First-principles data

When ZrNiC (space group P-62m) is calculated with DFT-r2SCAN, the Ni NQCC (absolute value) is 8.80 MHz and the highest zero-field quadrupole resonance frequency of the Ni nuclei is 5.00 MHz.
When Ir₆MoTa (space group No. 187) is calculated with DFT-r2SCAN, the Mo NQCC (absolute value) is 1.28 MHz and the highest zero-field quadrupole resonance frequency of the Mo nuclei is 0.384 MHz.